DFT results

Crystal & Method & Remark & Result \\
\hline
orthorhombic TlAgTe(100) covered by orthorhombic Ca2Ge(001) & r²SCAN+rVV10 & - & work of separation 1.30 J/m²; shortest distance across 2.68 Å; interface dipole -0.688 eV \\
rhombohedral AlF3(01-12) covered by rhombohedral Ge4As2Te7(0001) & r²SCAN+rVV10 & - & work of separation 0.22 J/m²; shortest distance across 3.07 Å \\
F-43m SiC(110) on Pnma BaCu2Se2(001) & r²SCAN+rVV10 & - & work of separation 1.85 J/m²; shortest distance across 1.96 Å; interface dipole 0.17 eV \\
cubic InP(110) covered by hexagonal K3As(10-10) & r²SCAN+rVV10 & - & work of separation 0.601 J/m²; shortest distance across 2.76 Å; interface dipole -2.28 eV \\
TaB(111) (CrB structure)–Na(110) interface & r²SCAN+rVV10 & - & work of separation 1.36 J/m²; work of adhesion (at most twice the metal's surface energy) 0.53 J/m²; contact angle 0 degrees; spacing 2.33 Å \\
rhombohedral Bi(01-12) covered by ζ-Fe2N-type V2C(010) & r²SCAN+rVV10 & - & work of separation 2.36 J/m²; shortest distance across 2.46 Å; contact potential -0.27 eV \\
tetragonal AlGaAs2(001) [zincblende (100)] covered by tetragonal ZrS(001) & r²SCAN+rVV10 & this method failed a lab check: work of separation & work of separation 0.49 J/m² \\
CaMoO4(001) (scheelite structure)–Sb(0001) interface & r²SCAN+rVV10 & this method failed a lab check: a work of adhesion's change between two substrates & work of separation 0.30 J/m²; work of adhesion (at most twice the metal's surface energy) 0.30 J/m² \\
orthorhombic Ag3Sn(001) covered by cubic ErSb(100) & r²SCAN+rVV10 & - & work of separation 1.05 J/m²; shortest distance across 2.95 Å; contact potential -0.29 eV \\
B-terminated MoB2(0001) (rhombohedral MoB2 structure)–Zn(0001) interface & r²SCAN+rVV10 & - & work of separation 1.68 J/m²; work of adhesion (at most twice the metal's surface energy) 1.15 J/m²; contact angle 0 degrees; spacing 2.10 Å \\
rhombohedral LaCuO2(01-12) covered by pyrite-type PdAs2(100) & r²SCAN+rVV10 & this method failed a lab check: work of separation & work of separation 0.830 J/m² \\
orthorhombic Ca3SiO(110) covered by tetragonal Bi2O2Se(112) & r²SCAN+rVV10 & - & work of separation 1.46 J/m²; shortest distance across 2.25 Å \\
antiferroelectric PbZrO3(001) covered by half-Heusler ZrCoBi(100) & r²SCAN+rVV10 & - & work of separation 1.85 J/m²; shortest distance across 1.87 Å; interface dipole 0.47 eV \\
monoclinic MgMoO4(010) covered by monoclinic HgCdO2(11-1) & r²SCAN+rVV10 & - & work of separation 0.48 J/m²; shortest distance across 2.03 Å; interface dipole -0.25 eV \\
tetragonal Cu2HgGeS4(001) covered by tetragonal BaHI(001) & r²SCAN+rVV10 & - & work of separation 0.23 J/m²; shortest distance across 2.79 Å; interface dipole -0.43 eV \\
cubic Rb2O(110) covered by orthorhombic La3TaO7(001) & r²SCAN+rVV10 & - & work of separation 1.42 J/m²; shortest distance across 1.89 Å; interface dipole 2.07 eV \\
tetragonal Na2HgO2(001) covered by orthorhombic perovskite BaTiO3(010) & r²SCAN+rVV10 & - & work of separation 0.515 J/m²; shortest distance across 2.21 Å; interface dipole 1.27 eV \\
tetragonal BiOF(001) covered by trigonal SnS2(0001) & r²SCAN+rVV10 & - & work of separation 0.291 J/m²; shortest distance across 2.97 Å; interface dipole -0.0107 eV \\
P63/mmc PdTe(10-10) on Pm-3m NbRh3(100) & r²SCAN+rVV10 & - & work of separation 2.75 J/m²; shortest distance across 2.58 Å; contact potential 0.0298 eV \\
hexagonal MoN(11-20) covered by hexagonal Sr(0001) & r²SCAN+rVV10 & - & work of separation 2.19 J/m²; shortest distance across 2.40 Å; contact potential -1.33 eV \\
cubic Co2MnGa(100) covered by hexagonal WC(10-10) & r²SCAN+rVV10 & - & work of separation 6.02 J/m²; shortest distance across 1.97 Å; contact potential 1.16 eV \\
BaF2(110) (fluorite structure)–Bi(0001) interface & r²SCAN+rVV10 & this method failed a lab check: a work of adhesion's change between two substrates & work of separation 0.20 J/m²; work of adhesion (at most twice the metal's surface energy) 0.20 J/m²; contact angle 112 degrees \\
ReO3-type ScF3(100) covered by hexagonal Mg(0001) & r²SCAN+rVV10 & this method failed a lab check: work of separation & work of separation 0.580 J/m² \\
tetragonal YSi2(001) covered by B1 ThSe(100), lattice match 2 & r²SCAN+rVV10 & - & work of separation 1.31 J/m²; shortest distance across 2.95 Å; contact potential -1.79 eV \\
tetragonal BaSrTi2O6(100) [perovskite (110)] covered by cubic AuZn(110) & r²SCAN+rVV10 & this method failed a lab check: work of separation & work of separation 1.24 J/m² \\
cubic ZnTe(111)B covered by trigonal Sb2Te(0001) & r²SCAN+rVV10 & this method failed a lab check: work of separation & work of separation 0.255 J/m² \\
C2/m Ta2Te3(20-1) on P-3m1 Ta2C(10-10) & r²SCAN+rVV10 & - & work of separation 1.75 J/m²; shortest distance across 2.71 Å; contact potential 0.98 eV \\
cubic BAs(110) covered by hexagonal Ti2InN(0001) & r²SCAN+rVV10 & this method failed a lab check: work of separation & work of separation 3.56 J/m² \\
cubic TiRu(110) covered by rhombohedral PtTe(0001) & r²SCAN+rVV10 & - & work of separation 2.15 J/m²; shortest distance across 2.59 Å; contact potential 0.14 eV \\
Pmc21 ScAlN2(110) [wurtzite (10-10)] on Amm2 KNbO3(010) & r²SCAN+rVV10 & - & work of separation 1.08 J/m²; shortest distance across 1.82 Å; interface dipole 0.365 eV \\
P4/nmm BiOF(001) on I4/mmm Ba2ZrO4(001) & r²SCAN+rVV10 & - & work of separation 0.63 J/m²; shortest distance across 2.12 Å; interface dipole 1.83 eV \\
cubic spinel ZnAl2S4(110) covered by orthorhombic GdAlO3(100) & r²SCAN+rVV10 & - & work of separation 1.02 J/m²; shortest distance across 1.73 Å; interface dipole -0.43 eV \\